DFT results

DFT (r2SCAN) gives Sc2OsPt in Fm-3m a net magnetic moment μ of 0.00 μB/atom.